DFT results

r2SCAN+D3(BJ) run on Bi₃Sb₃WO₁₂ [R3, rhombohedral] finished: unit cell volume (hexagonal axes) = 879.5 Å³, number of atoms in the cell = 57
r2SCAN run on PuPb3 [Pm-3m] finished: unit cell volume (Z = 1) = 115.0 Å³, volume per atom = 28.75 Å³
r2SCAN+D3(BJ) run on ZrMo3S5Te3 [P3m1] finished: unit cell volume = 254.1 Å³, number of atoms in the cell = 12, volume per atom = 21.18 Å³
PBEsol run on Pt2CuZn [I4/mmm] finished: unit cell volume (8 atoms) = 108.7 Å³, volume per atom = 13.59 Å³
r2SCAN+rVV10 run on PbSnO₂ [P4mm, tetragonal] finished: unit cell volume (Z = 1) = 73.60 Å³
vdW-DF2 run on AlTeF [P1̄, triclinic] finished: unit cell volume = 151.0 Å³, number of formula units Z = 2
optB88-vdW run on HfPt2Se5Te [Cm] finished: unit cell volume = 451.0 Å³, number of atoms in the cell = 18, volume per atom = 25.06 Å³
PBEsol run on RhCu3Al3 [R3m] finished: unit cell volume (hexagonal axes) = 277.9 Å³, number of formula units Z = 3, volume per atom = 13.23 Å³
r2SCANh run on Ti4Sn14IrSbO40 [P-1] finished: unit cell volume (Z = 1) = 694.2 Å³, volume per atom = 11.57 Å³
PET-OMAD-S (machine-learned potential) run on TaNb3C2N2 [Pmm2] finished: unit cell volume = 87.73 Å³, number of formula units Z = 1
LDA run on CdCN2 [R-3m] finished: unit cell volume (hexagonal axes, Z = 3) = 152.6 Å³
r2SCAN run on MoW2S9 [Cmmm] finished: unit cell volume = 663.5 Å³, number of atoms in the cell = 24
HSE06 run on Mg₂CdZnO₄ [P3m1, trigonal] finished: unit cell volume = 103.3 Å³, number of atoms in the cell = 8, volume per atom = 12.92 Å³
PBEsol run on BaSrMg₅Cu₅ [Pmmm, orthorhombic] finished: unit cell volume (Z = 1) = 250.7 Å³
PBEsol run on Bi₂RuAlO₆ [R3̄, rhombohedral] finished: unit cell volume (hexagonal axes) = 344.1 Å³, number of atoms in the cell = 30
r2SCAN run on Mg₃Zr₂In₃ [Pmmm, orthorhombic] finished: unit cell volume = 171.2 Å³, number of atoms in the cell = 8
r2SCAN run on Ca₂Fe₃CoSi₄ [C222, orthorhombic] (remark: doubtful) finished: unit cell volume (Z = 2) = 311.2 Å³, volume per atom = 15.56 Å³
PBE0 run on scheelite-type PbWO4 [I41/a] finished: unit cell volume = 366.0 Å³, number of formula units Z = 4, volume per atom = 15.25 Å³
PET-OMat-S (machine-learned potential) run on Li₄MnCo₃O₈ [C2/m, monoclinic] finished: unit cell volume = 270.9 Å³, number of atoms in the cell = 32
SOGGA run on HT-TiPtGe [Pnma, orthorhombic] finished: unit cell volume = 182.0 Å³, number of formula units Z = 4
rev-vdW-DF2 run on LiSrAl3N4 [P-1] finished: unit cell volume (36 atoms) = 416.5 Å³, volume per atom = 11.57 Å³
MACE-MPA-0 (machine-learned potential) run on Li₂TaNbO₆ [C2/c, monoclinic] finished: unit cell volume = 505.9 Å³, number of formula units Z = 4, volume per atom = 12.65 Å³
PBE run on InFeNiO4 [R3m] finished: unit cell volume (hexagonal axes, 21 atoms) = 250.5 Å³
HSE06 run on Pt₂Cu [I4/mmm, tetragonal] finished: unit cell volume (6 atoms) = 84.86 Å³
EAM (force field) run on FeCo₄Pd [P6/mmm, hexagonal] finished: unit cell volume (Z = 1) = 71.91 Å³
PET-MAD-S 1.6 (machine-learned potential) run on LiScAuAl [F4̄3m, cubic] finished: unit cell volume (16 atoms) = 266.4 Å³
PET-OMat-S (machine-learned potential) run on InGa₅B₂As₈ [R3m, rhombohedral] finished: unit cell volume (hexagonal axes) = 1054 Å³, number of formula units Z = 3
PBE+D3(BJ) run on In [Fm3̄m, cubic] finished: unit cell volume = 104.8 Å³, number of atoms in the cell = 4
r2SCAN+rVV10 run on AuAsTe [Pca2₁, orthorhombic] finished: unit cell volume (Z = 4) = 308.8 Å³
vdW-DF run on cinnabar (HgS) [P3₂21, trigonal] finished: unit cell volume = 145.2 Å³, number of formula units Z = 3
r2SCAN+rVV10 run on CaUAs2 [R-3m] finished: unit cell volume (hexagonal axes) = 310.4 Å³, number of atoms in the cell = 12
PBEsol run on TlGaBi₂ [P4/mmm, tetragonal] finished: unit cell volume = 108.1 Å³, number of atoms in the cell = 4